Simulation summary

r2SCAN predicts that Zr2Ru6C (Fm-3m) (remark: metallic, and in good metals electrons carry most of the heat) has a ratio of bulk modulus to shear modulus of 2.16, a longitudinal wave speed c_L of 6.35 km/s, a transverse wave speed c_T of 3.40 km/s, a mean sound speed of 3.80 km/s, a Debye temperature θ_D of 467 K and a κ_L,min of 1.3 W/mK.
r2SCAN gives YRhIr (Imma) (remark: metallic, and in good metals electrons carry most of the heat) a ratio of bulk modulus to shear modulus of 2.40, a longitudinal wave speed c_L of 4.97 km/s, a transverse wave speed c_T of 2.57 km/s, a mean sound speed of 2.88 km/s, a Debye temperature θ_D of 329 K and a κ_L,min of 0.83 W/mK.
r2SCAN gives Ca₂ZnN₂ (I4/mmm) a ratio of bulk modulus to shear modulus of 1.81, a longitudinal wave speed c_L of 6.52 km/s, a transverse wave speed c_T of 3.68 km/s, a mean sound speed of 4.09 km/s, a Debye temperature θ_D of 484 K and a κ_L,min of 1.2 W/mK.
r2SCAN predicts that SrFeAgP (P4/nmm) (remark: metallic, and in good metals electrons carry most of the heat) has a ratio of bulk modulus to shear modulus of 2.24, a longitudinal wave speed c_L of 4.05 km/s, a transverse wave speed c_T of 2.14 km/s, a mean sound speed of 2.39 km/s, a Debye temperature θ_D of 259 K and a κ_L,min of 0.61 W/mK.
r2SCAN gives FeAl₆Ge₂ (P-62m) (remark: metallic, and in good metals electrons carry most of the heat) a ratio of bulk modulus to shear modulus of 1.72, a longitudinal wave speed c_L of 6.24 km/s, a transverse wave speed c_T of 3.57 km/s, a mean sound speed of 3.96 km/s, a Debye temperature θ_D of 470 K and a κ_L,min of 1.2 W/mK.
r2SCAN+rVV10 gives S₂Br₂ (Aea2) a ratio of bulk modulus to shear modulus of 1.57, a longitudinal wave speed c_L of 2.46 km/s, a transverse wave speed c_T of 1.44 km/s, a mean sound speed of 1.60 km/s, a Debye temperature θ_D of 156 K and a κ_L,min of 0.32 W/mK.
r2SCAN+rVV10 predicts that Y₂NiSb₄ (P-4m2) (remark: metallic, and in good metals electrons carry most of the heat) has a ratio of bulk modulus to shear modulus of 1.99, a longitudinal wave speed c_L of 4.32 km/s, a transverse wave speed c_T of 2.37 km/s, a mean sound speed of 2.64 km/s, a Debye temperature θ_D of 270 K and a κ_L,min of 0.60 W/mK.
r2SCAN gives TaW₄Ge₂Si₈ (I4/mmm) (remark: metallic, and in good metals electrons carry most of the heat) a ratio of bulk modulus to shear modulus of 1.18, a longitudinal wave speed c_L of 6.72 km/s, a transverse wave speed c_T of 4.24 km/s, a mean sound speed of 4.67 km/s, a Debye temperature θ_D of 578 K and a κ_L,min of 1.5 W/mK.
r2SCAN predicts that ScPd₇Ge₂ (I4/mmm) (remark: metallic, and in good metals electrons carry most of the heat) has a ratio of bulk modulus to shear modulus of 3.04, a longitudinal wave speed c_L of 4.85 km/s, a transverse wave speed c_T of 2.32 km/s, a mean sound speed of 2.61 km/s, a Debye temperature θ_D of 307 K and a κ_L,min of 0.83 W/mK.
r2SCAN predicts that Sr₃Ga₃Al₈ (Immm) (remark: metallic, and in good metals electrons carry most of the heat) has a ratio of bulk modulus to shear modulus of 1.63, a longitudinal wave speed c_L of 4.99 km/s, a transverse wave speed c_T of 2.90 km/s, a mean sound speed of 3.21 km/s, a Debye temperature θ_D of 342 K and a κ_L,min of 0.77 W/mK.
r2SCAN gives La₃PtO₇ (Cmcm) a ratio of bulk modulus to shear modulus of 2.20, a longitudinal wave speed c_L of 5.12 km/s, a transverse wave speed c_T of 2.72 km/s, a mean sound speed of 3.04 km/s, a Debye temperature θ_D of 371 K and a κ_L,min of 0.99 W/mK.
r2SCAN predicts that Bi₂CuO₄ (I4cm) has a ratio of bulk modulus to shear modulus of 1.64, a longitudinal wave speed c_L of 3.22 km/s, a transverse wave speed c_T of 1.87 km/s, a mean sound speed of 2.08 km/s, a Debye temperature θ_D of 248 K and a κ_L,min of 0.62 W/mK.
r2SCAN+rVV10 predicts that Sr₂SnTe₃ (Immm) has a ratio of bulk modulus to shear modulus of 1.72, a longitudinal wave speed c_L of 3.64 km/s, a transverse wave speed c_T of 2.08 km/s, a mean sound speed of 2.31 km/s, a Debye temperature θ_D of 209 K and a κ_L,min of 0.40 W/mK.
r2SCAN gives SrNi₆Ge₄ (P-6m2) (remark: metallic, and in good metals electrons carry most of the heat) a ratio of bulk modulus to shear modulus of 2.56, a longitudinal wave speed c_L of 5.26 km/s, a transverse wave speed c_T of 2.67 km/s, a mean sound speed of 2.99 km/s, a Debye temperature θ_D of 370 K and a κ_L,min of 1.0 W/mK.
r2SCAN predicts that ordered NbW₀.₈Mo₀.₂ (P4/mmm) (remark: metallic, and in good metals electrons carry most of the heat) has a ratio of bulk modulus to shear modulus of 3.08, a longitudinal wave speed c_L of 5.18 km/s, a transverse wave speed c_T of 2.46 km/s, a mean sound speed of 2.77 km/s, a Debye temperature θ_D of 322 K and a κ_L,min of 0.86 W/mK.
r2SCAN gives Ba₂AgIrO₆ (Fm-3m) (remark: metallic, and in good metals electrons carry most of the heat) a ratio of bulk modulus to shear modulus of 2.95, a longitudinal wave speed c_L of 4.42 km/s, a transverse wave speed c_T of 2.14 km/s, a mean sound speed of 2.40 km/s, a Debye temperature θ_D of 294 K and a κ_L,min of 0.82 W/mK.